crystal & symmetry & case & functional & remark & result & measured \\
\hline
H|Si6|CH3 at −3% strain with 16.5×10¹² holes per cm² & - & - & VASP (PBE, rigid bands) & - & electric-field-induced band gap shift -103 meV & - \\
Mn2Fe8Co7B2 & Cmmm & - & DFT (PBE) & - & net spin moment 1.96 μ_B/atom & - \\
PrRh3Si2 & Imma & - & r²SCAN+rVV10 & - & signed spin polarisation of the current (majority +, minority −) 0.0 %; rms group velocity of electrons at the Fermi energy 5.65 10⁵ m/s; ħω_p (minimum over directions) 2.22 eV; resistivity–mean free path product 35.5 10⁻¹⁶ Ω m²; best-axis resistivity scaling figure of merit ρ0 × λ 22.4 10⁻¹⁶ Ω m²; ρ × λ (worst-case axis) 52.2 10⁻¹⁶ Ω m² & - \\
Na3VSe4 & I-43m & - & r2SCAN meta-GGA & - & conduction-band effective mass 0.85 mₑ & - \\
Cs2GeF6 & Fm-3m & - & DFT (PBE) & - & ρ_calc 3.84 g/cm^3; decomposition energy ΔEd (compound minus competing phases) -101 meV/atom; atomisation energy per atom 4.11 eV per atom & density = 4.1 g/cm³ (298 K) \\
PtSe2 & R-3m & - & r²SCAN+D4 & - & enthalpy of formation -0.42 eV per atom & - \\
ordered W0.5Mo0.5S2 & P-6m2 & -2% (0001) biaxial strain & PBE+D3(BJ) & - & strain energy per atom 13.63 meV/atom; average in-plane stress (σxx + σyy)/2 (tensile > 0) -6.325 GPa & - \\
CaMnAsH & R-3m & - & r2SCAN meta-GGA & - & conduction-band density of states effective mass 3.59 mₑ; effective electron mass mn* in the direction of lowest mass 1.19 mₑ; electron effective mass in the heaviest direction 2.98 mₑ; energy of the next band above the CBM at the same k-point, relative to the CBM 0.69 eV; hole density-of-states effective mass 2.51 mₑ; smallest principal effective mass of holes 0.49 mₑ & - \\
Nd3AgSiS7 & P63 & - & HSE06 hybrid DFT & 4f levels left out & computed Eg^dir 2.78 eV & - \\
Mo3Ag & Pm-3m & - & MACE-MPA-0 (machine-learned potential) & - & average volume per atom 15.9 A^3/atom & - \\
RbFeF4 & P4/mmm & - & r²SCAN linear response, Monte Carlo & - & antiferromagnetic ordering temperature T_N from linear-response exchange parameters 287 K & RbFeF4 (phase not stated): Néel temperature = 133 K (single crystal, Mössbauer spectroscopy) \\
BaYbMg4P4 & P-3m1 & - & r2SCAN meta-GGA & - & net spin moment 0.00 μ_B/atom & - \\
Zn3Te2S & I-4m2 & - & r²SCAN+rVV10 & - & ρ_calc 5.36 g/cm^3; decomposition energy ΔEd (compound minus competing phases) 52 meV/atom; atomisation energy per atom 2.82 eV per atom & - \\
CoCu & R-3m & - & PBE+rVV10L & - & N(E) within ~0.2 eV of EF 0.935 states/eV per atom; Fermi velocity averaged over the Fermi surface 3.530 10⁵ m/s; near-EF spin polarization -63.94 %; largest on-site spin moment 1.611 μ_B & - \\
ScRuSb & Pnma & element: Sb & r²SCAN, harmonic & - & lowest optical phonon frequency ω_opt(Γ) in r2SCAN (< 0 if imaginary) 66 cm⁻¹; highest Γ-point phonon frequency without LO-TO splitting (r2SCAN) 257 cm⁻¹; r2SCAN frequency of the softest cell-doubling mode (imaginary shown as negative) 55 cm⁻¹; max. imag. phonon freq. (r2SCAN, listed as negative, 0 if none) 0 cm⁻¹; highest phonon frequency calculated with r2SCAN 268 cm⁻¹; r²SCAN mean phonon frequency 171 cm⁻¹ & - \\
VAlNAs & P3m1 & - & MACE-MPA-0 (machine-learned potential) & doubtful: it relaxed to a cell whose proportions differ from the given one's by over 8% & enthalpy of formation -0.38 eV per atom & - \\
rock-salt HfN & Fm-3m & +1% biaxial strain in the (001) plane & SevenNet-0 (machine-learned potential) & without LO-TO splitting & maximum zone-center phonon frequency (no LO-TO splitting) 358 cm⁻¹ & - \\
CrSiTe3 & R-3 & - & r²SCAN+rVV10 & - & ρ_calc 5.50 g/cm^3; decomposition energy ΔEd (compound minus competing phases) -63 meV/atom; atomisation energy per atom 3.54 eV per atom & density = 5.621 g/cm³ (hexagonal, calculated from X-ray cell) \\
MgAl2H8 & P-3m1 & - & vdW-DF-cx & - & net spin moment 0.00 μ_B/atom & - \\
CaGa3N3 & R3m & - & r2SCAN meta-GGA & - & ρ_calc 5.43 g/cm^3; decomposition energy ΔEd (compound minus competing phases) 36 meV/atom; atomisation energy per atom 4.27 eV per atom & - \\
CsAgF4 & I4/mcm & - & r2SCAN meta-GGA & - & ρ_calc 4.24 g/cm^3; decomposition energy ΔEd (compound minus competing phases) 26 meV/atom; atomisation energy per atom 3.08 eV per atom & - \\
Bi2PCl2I & Pmn21 & freestanding sheet, 2L & SevenNet-l3i5+D3(BJ) (machine-learned potential) & - & energy of cleavage 0.34 J/m2 & - \\
La8Ni4Al4I3 & P-6m2 & - & DFT (PBE) & - & average volume per atom 30.9 A^3/atom & - \\
V3PN & Cmcm & - & r2SCAN meta-GGA & - & ρ_calc 5.99 g/cm^3; atomisation energy per atom 5.49 eV per atom; density of states at the Fermi level 0.631 per eV per atom & - \\